Simulation summary

compound	symmetry	method	remark	result
CdIn4As4Se	#160	PBEsol	-	elastic stiffness coefficient c44 20.54 GPa; Hill-averaged Poisson ratio 0.310; longitudinal sound velocity vl (polycrystalline) 3.925 km s⁻¹; speed of sound (shear waves, polycrystal) 2.059 km s⁻¹; elastic Debye temperature θD 225.2 K
SrCaAg	#107	PET-OMat-S (machine-learned potential)	-	elastic stiffness coefficient c44 12.76 GPa; Hill-averaged Poisson ratio 0.278; longitudinal sound velocity vl (polycrystalline) 3.130 km s⁻¹; speed of sound (shear waves, polycrystal) 1.736 km s⁻¹; elastic Debye temperature θD 176.9 K
Cu2GaScS4	#121	MACE-MPA-0 (machine-learned potential)	-	elastic stiffness coefficient c44 25.65 GPa; Hill-averaged Poisson ratio 0.371
MgSc2HfO	P4/mmm	MACE-MPA-0 (machine-learned potential)	-	elastic stiffness coefficient c44 69.79 GPa; Hill-averaged Poisson ratio 0.268; longitudinal sound velocity vl (polycrystalline) 5.531 km s⁻¹; speed of sound (shear waves, polycrystal) 3.114 km s⁻¹; elastic Debye temperature θD 390.9 K
Nb3IrPdIn3	#174	SevenNet-l3i5 (machine-learned potential)	-	elastic stiffness coefficient c44 39.46 GPa; Hill-averaged Poisson ratio 0.403; longitudinal sound velocity vl (polycrystalline) 4.234 km s⁻¹; speed of sound (shear waves, polycrystal) 1.708 km s⁻¹; elastic Debye temperature θD 216.4 K
Co2Pt	#164	PET-OMat-S (machine-learned potential)	-	elastic stiffness coefficient c44 82.16 GPa; Hill-averaged Poisson ratio 0.292; longitudinal sound velocity vl (polycrystalline) 5.047 km s⁻¹; speed of sound (shear waves, polycrystal) 2.734 km s⁻¹; elastic Debye temperature θD 388.4 K
MnSnN2	#122	PET-OMat-S (machine-learned potential)	not the ground state	elastic stiffness coefficient c44 67.48 GPa; Hill-averaged Poisson ratio 0.343; longitudinal sound velocity vl (polycrystalline) 5.637 km s⁻¹; speed of sound (shear waves, polycrystal) 2.755 km s⁻¹; elastic Debye temperature θD 377.6 K
ordered W0.5Mo2.5Al	#115	PET-OMat-S (machine-learned potential)	-	elastic stiffness coefficient c44 95.12 GPa; Hill-averaged Poisson ratio 0.273; longitudinal sound velocity vl (polycrystalline) 6.217 km s⁻¹; speed of sound (shear waves, polycrystal) 3.472 km s⁻¹; elastic Debye temperature θD 463.4 K
CaMgC2N4	#166	PET-OMat-S (machine-learned potential)	-	elastic stiffness coefficient c44 5.95 GPa; Hill-averaged Poisson ratio 0.378
AgCuAl4	#124	PET-MAD-S 1.6 (machine-learned potential)	-	elastic stiffness coefficient c44 1.18 GPa; Hill-averaged Poisson ratio 0.439
MgAg2SiTe4	#121	PET-OMat-S+D3(BJ) (machine-learned potential)	-	elastic stiffness coefficient c44 17.58 GPa; Hill-averaged Poisson ratio 0.362; longitudinal sound velocity vl (polycrystalline) 3.432 km s⁻¹; speed of sound (shear waves, polycrystal) 1.595 km s⁻¹; elastic Debye temperature θD 171.1 K
Y2CoNi	#123	SevenNet-l3i5 (machine-learned potential)	-	elastic stiffness coefficient c44 11.55 GPa; Hill-averaged Poisson ratio 0.393; longitudinal sound velocity vl (polycrystalline) 4.199 km s⁻¹; speed of sound (shear waves, polycrystal) 1.765 km s⁻¹; elastic Debye temperature θD 221.8 K
YScAu2Ge2	#156	HSE06	-	elastic stiffness coefficient c44 62.14 GPa; Hill-averaged Poisson ratio 0.274; longitudinal sound velocity vl (polycrystalline) 4.389 km s⁻¹; speed of sound (shear waves, polycrystal) 2.448 km s⁻¹; elastic Debye temperature θD 300.5 K
B7P3As2Sb2	#160	PET-MAD-S 1.6 (machine-learned potential)	-	elastic stiffness coefficient c44 104.3 GPa; Hill-averaged Poisson ratio 0.168; empirical Vickers hardness estimate 17.56 GPa; longitudinal sound velocity vl (polycrystalline) 7.838 km s⁻¹; speed of sound (shear waves, polycrystal) 4.950 km s⁻¹; elastic Debye temperature θD 672.1 K
Li3SbO4	I4/mmm	SevenNet-0 (machine-learned potential)	-	elastic stiffness coefficient c44 76.09 GPa; Hill-averaged Poisson ratio 0.155; longitudinal sound velocity vl (polycrystalline) 6.170 km s⁻¹; speed of sound (shear waves, polycrystal) 3.943 km s⁻¹; elastic Debye temperature θD 606.3 K
Lu2Pd3ZnSi4	#115	HSE06	-	elastic stiffness coefficient c44 52.92 GPa; Hill-averaged Poisson ratio 0.352; longitudinal sound velocity vl (polycrystalline) 4.765 km s⁻¹; speed of sound (shear waves, polycrystal) 2.275 km s⁻¹; elastic Debye temperature θD 298.4 K